First-principles data

AlGa3Y3 in C2/m; r²SCAN; states at the Fermi level per eV per atom of its element (Y 4d) 0.61; states at the Fermi level per eV per atom of its element (Ga 4s) 0.017; states at the Fermi level per eV per atom of its element (Ga 4p) 0.20; states at the Fermi level per eV per atom of its element (Al 3p) 0.15
TiSe2O6 in P21/c; r²SCAN; bulk over shear modulus 1.82; longitudinal sound speed 4.58 km/s; transverse sound speed 2.58 km/s; mean sound speed 2.87 km/s; Debye temperature 353 K; minimum lattice thermal conductivity 0.93 W/(m K)
VNb4O12 in P1; r2SCAN+U; elastic constant (C24) 21.2 GPa; elastic constant (C25) -3.0 GPa; elastic constant (C26) 5.9 GPa; elastic constant (C34) 10.9 GPa; elastic constant (C35) 1.0 GPa; elastic constant (C36) -7.8 GPa
ZnRuSc in I4mm; r²SCAN; interband ε2 (0.5 eV) 1.5; interband ε2 (0.75 eV) 4.7; interband ε2 (1 eV) 11; interband ε2 (1.25 eV) 22; interband ε2 (1.5 eV) 21; interband ε2 (2 eV) 20
In2S3 in Cm, 2D form, 3 layers; HSE06+D3; cleavage energy 0.2 J/m²
NbS2Cl2 in C2/m, on the r2SCAN+rVV10 structure; HSE06 (remark: it relaxed far from the starting structure); computed least direct gap 2.40 eV
IrLaF7 in P21/c; r²SCAN; mean Bader basin volume (La) 17.8 Å³; mean Bader basin volume (Ir) 12.2 Å³; mean Bader basin volume (F) 15.1 Å³
Rb3MgTiBr9 in P3m1; r²SCAN; formation energy -1.7 eV per atom
BiAg6F12 in P-1; r²SCAN; elastic constant (C11) 80.0 GPa; elastic constant (C12) 45.4 GPa; elastic constant (C13) 44.6 GPa; elastic constant (C22) 69.7 GPa; elastic constant (C23) 45.1 GPa; elastic constant (C33) 58.1 GPa
GeSi2O6 in C2/c, interstitial H (H_{i}); r2SCAN with HSE06 band edges; transition level above valence band (+1/-1) 4.53 eV; transition level below conduction band (+1/-1) 2.10 eV
CuCd5 in Cmmm; PET-OMAD-S (machine-learned potential); shear modulus (Hill average) 7.65 GPa; Young's modulus (Hill average) 22.14 GPa; energy relative to the P4/mmm structure 23.03 meV/atom; Poisson's ratio (Hill average) 0.447; longitudinal speed of sound in a polycrystal 2.930 km/s; transverse speed of sound in a polycrystal 0.910 km/s
SnF4 in I41/a; r²SCAN; shear modulus 28.1 GPa; Young's modulus 74.2 GPa; Poisson ratio 0.32; density 5.50 g/cm³; hydrostatic bulk modulus 64.4 GPa; universal anisotropy index 2.2; vs measured: SnF4 (I4/mmm): density 4.78 g/cm³ (292 K)